Within PBEsol with the coupling to phonons, cubic Ba2SrCa [Fm-3m, #225] is found to have an electronic specific heat coefficient γ of 18.45 mJ/(mol K²).
trigonal BaMg2Sb2 [P-3m1, #164] ((0001) biaxial strain, ε = -0.8%) was studied in PBE+D3, where its computed bandgap equals 0.86 eV.
Within r²SCAN, 9R-BaSiO3 is found to have a total magnetic moment per atom of 0.00 Bohr magnetons per atom.
tetragonal K3Be2P2F [I4/mmm, #139] was studied in r2SCAN+rVV10, where its G-modulus equals 22.8 GPa and its E equals 57.5 GPa.